DFT results

According to r²SCAN, Hf3NiPdAuAl3 (No. 174) has a L* value of 78, a CIE a* of 1, a CIE b* of 2 and a CIELAB chroma C* of 2.
At the PBEsol+DMFT at 600 K with a fixed double counting, paramagnetic level, CoRu2 (No. 164) (double counting: fixed, bands: pbesol, kelvin: 600) shows a DMFT spectral gap in the paramagnetic state of 0.0 eV, a DMFT mass renormalization of 2.05, a Sommerfeld constant per formula unit calculated within DMFT of 26.4 mJ/(mol K²), a largest long-lived local moment along one axis in paramagnetic DMFT of 0.95 μB and a largest equal-time local moment along one axis in DMFT of 1.72 μB.
According to HSE06, the (100) surface of CdZn4Se4S (Imm2) (ending in CdZn4Se4S over CdZn4Se4S, from the bulk band edges) has a surface electron affinity (EA) of 4.05 eV.
According to HSE06, CsGaP (No. 71) has a net spin moment of 0.00 Bohr magnetons per atom.
At the MACE-MPA-0 (machine-learned potential) level, Ta4Mn6NiAu (No. 164) shows an atomic volume of 13.7 Å³/atom.
According to r2SCAN+U, cobalt hydroxybromide (Co2(OH)3Br) (No. 12) has a net spin moment of 0.33 Bohr magnetons per atom.
According to r2SCAN+U+rVV10, ordered VBr2.5Cl0.5 (No. 1) has a net spin moment of 0.00 Bohr magnetons per atom.
At the HSE06 with spin–orbit coupling level, p-type transport in ordered In0.25Al0.75Te (No. 186) shows a Seebeck coefficient S at T = 900 K and doping concentration 1e+18 cm⁻³ of 533 μV/K, a Seebeck coefficient S at T = 900 K and doping concentration 1e+19 cm⁻³ of 337 μV/K, a Seebeck coefficient S at T = 900 K and doping concentration 1e+20 cm⁻³ of 155 μV/K and a Seebeck coefficient S at T = 900 K and doping concentration 1e+21 cm⁻³ of 42 μV/K.